r²SCAN predicts that a tetragonal Sr₂YCu₃O₆(101) slab (space group P4/mmm, No. 123) (film 3.6 angstroms in thickness) has a surface energy of 0.99 J/m2.

r²SCAN gives trigonal NaLaEuH₆ (space group P3, No. 143) a nearest neighbours (Na–H) of 2.33 Å, a nearest neighbours (Eu–H) of 2.39 Å and a nearest neighbours (La–H) of 2.41 Å.

GGA-PBEsol gives tetragonal HgBe₄S₅ (space group I4̄, No. 82) an electron effective mass of 0.63 m_e.

r²SCAN gives tetragonal La₂RhAu₃Ga₄ (space group P4̄m2, No. 115) an absorption of a small sphere in water (400 to 700 nm) of 22 μm²/μm³ and an absorption of a small sphere in water (700 to 1350 nm) of 5.7 μm²/μm³.

r²SCAN + SOC gives orthorhombic MgCdTeSe (space group I2₁2₁2₁, No. 24) a undoped Seebeck coefficient (a, 900 K) of -583 μV/K, a undoped Seebeck coefficient (b, 900 K) of -574 μV/K and a undoped Seebeck coefficient (c, 900 K) of -731 μV/K.

r²SCAN+U predicts that tetragonal Ba₃Fe₂O₇ (space group I4/mmm, No. 139) has a width of hyperbolic range of 0.20 eV and a mean interband ε2 from 800 to 2500 nm of 7.1.

r²SCAN predicts that a monoclinic Fe₄Co₅Ge(201) slab (space group C2/m, No. 12) has a work function of 4.30 eV.

r²SCAN with HSE06 band edges gives a ScPt contact to Cd₂SeTe(001) (remark: this method failed its lab check) an electron barrier of -0.12 eV and a hole barrier of 1.22 eV.

r²SCAN gives a neutral Ho vacancy defect (Vac(Ho)) in tetragonal HoPd₂Ge₂ (space group I4/mmm, No. 139) (Ho-rich growth conditions) a unrelaxed formation energy of 4.17 eV and a change of net moment without 4f moments of 0.0 μB.

r²SCAN gives monoclinic Th₄Cm₃O₁₄ (space group C2/m, No. 12) a sizes of spin moments (with spin-orbit coupling, Cm) of 5.64 μB.

mBEEF gives Ba4O3 (space group P-43m) (+3.6% biaxial strain in the (111) plane) a calculated band gap of 0.43 eV.

r²SCAN gives Ca3Fe2Ge7 (space group Cmmm) a states at the Fermi level of 0.51 per eV per atom.